{"formula": "platinum contact on GaN, Pt(311)/GaN(10-10), with indium on the gallium site at the interface", "case": "2.02×10¹⁴ per cm²", "xc": "HSE06", "remark": "an idealized interface; the same calculation in r2SCAN failed its lab check on Si and Ge", "ΔE_seg (GaN bulk → interface) [eV]": -0.79, "n-type SBH modulation by the interfacial dopant, relative to the undoped contact [eV]": 0.14}
{"formula": "Ga_Si at the B-type CoSi2/Si(111) interface", "case": "1.95×10¹⁴ per cm²", "xc": "r2SCAN", "remark": "the contact is strongly strained; an idealized interface; this method failed its lab check", "E(impurity at interface) − E(impurity in bulk Si) [eV]": -0.73, "ΔE_seg (CoSi2 bulk → interface) [eV]": -0.60, "impurity energy in bulk CoSi2 relative to bulk silicon [eV]": -0.13}
{"formula": "Si→C substitution at the Er3Si5(11-21)/Si(001) junction interface", "case": "1.69×10¹⁴ per cm²", "xc": "r2SCAN", "remark": "another sort of site lies lower; a nearly equal site gives another shift; an idealized interface; this method failed its lab check", "E(impurity at interface) − E(impurity in bulk Si) [eV]": -0.53, "ΔE_seg (Er3Si5 bulk → interface) [eV]": -0.79, "impurity energy in bulk Er3Si5 relative to bulk silicon [eV]": 0.26, "n-type SBH modulation by the interfacial dopant, relative to the undoped contact [eV]": -0.09}
{"formula": "N_Ge or N_Si substitutional defect at the Ti5Si3(0001)/Si0.5Ge0.5(111) interface", "case": "1.88×10¹⁴ per cm²", "xc": "HSE06", "remark": "another sort of site lies lower; the contact is strongly strained; the reference site may not be converged; a lone dopant may differ; an idealized interface; the same calculation in r2SCAN failed its lab check", "ΔE_seg (Si0.5Ge0.5 bulk → interface) [eV]": -4.28, "ΔE_seg (Ti5Si3 bulk → interface) [eV]": -3.60, "partitioning energy (bulk Ti5Si3 minus bulk Si0.5Ge0.5) [eV]": -0.69}
{"formula": "palladium contact on GaN, Pd(001)/GaN(0001), with tellurium on the nitrogen site at the interface", "case": "0.71×10¹⁴ per cm²", "xc": "r2SCAN", "remark": "the reference site may not be converged; an idealized interface; this method failed its lab check on Si and Ge", "ΔE_seg (GaN bulk → interface) [eV]": -3.25}